crystal; symmetry; system; functional; result
Bi5SbTe9; Cm; sheet, 2 layers; PET-OMat-S+D3(BJ) (machine-learned potential); cleavage energy 0.40 J/m2
ordered Sc0.5Ga0.5N; No. 156; -2% (0001) biaxial strain; PBEsol on HSE06 bands + SOC; "300 K electron mobility averaged over x, y and z 733.0 cm²/(V s); mean mobility of electrons parallel to the strained plane at room temperature 871.5 cm²/(V s); μe at room temperature (⊥ strained plane) 456.1 cm²/(V s); directionally averaged hole mobility at room temperature 13.50 cm²/(V s); in-plane averaged hole mobility μh (strained plane, T = 300 K) 19.22 cm²/(V s); μp normal to the strained plane at room temperature 2.062 cm²/(V s)"